r²SCAN run on hafnium nickel stannide half-Heusler finished: magnetic moment = 0.00 μB per formula unit
r²SCAN run on Bi4Ni3Rh3Sb2Y6 (Pmm2) finished: magnetic moment = 0.00 μB per formula unit
r²SCAN run on Cs2F4O2W (C2/c) finished: magnetic moment = 0.00 μB per formula unit
r²SCAN run on Ta3GaB (tantalum gallium boride) (Cmcm) finished: magnetic moment = 0.00 μB per formula unit
r²SCAN run on AsCsP2Zn4 (P4/mmm) finished: magnetic moment = 0.00 μB per formula unit
r²SCAN run on AgAsIn2Se2 (I-4m2) finished: magnetic moment = 0.00 μB per formula unit
GGA-PBE run on Mo3Fe2B (P4132) (remark: another spin order may be lower) finished: magnetic moment = 4.04 μB per formula unit
GGA-PBE run on Al6Ca2Mg2Pd6Pt3 (R-3m) finished: magnetic moment = 0.00 μB per formula unit
GGA-PBEsol run on Sr2RuNbO6 (strontium ruthenium niobium oxide) (I4/m) finished: magnetic moment = 0.99 μB per formula unit
r²SCAN run on Hf6NbN8 (hafnium niobium nitride) (Fm-3m) finished: magnetic moment = 0.00 μB per formula unit
HSE run on BaYFe2O5 (P4/mmm) (remark: not the ground state) finished: magnetic moment = 9.0 μB per formula unit
r²SCAN run on La2O5S2Ti2 (I4/mmm) finished: magnetic moment = 0.00 μB per formula unit
r2SCAN+rVV10 run on Cs3KS4 (cesium potassium sulfide) (Pmm2) finished: magnetic moment = 0.00 μB per formula unit
r2SCAN+rVV10 run on NpPd2Sb (neptunium palladium antimonide) (Cmcm) finished: magnetic moment = 0.00 μB per formula unit
r²SCAN run on TiTa5W4 intermetallic (P4/mmm) finished: magnetic moment = 0.00 μB per formula unit
r²SCAN run on La2MnO2Se2 (Cmc21) finished: magnetic moment = 0.00 μB per formula unit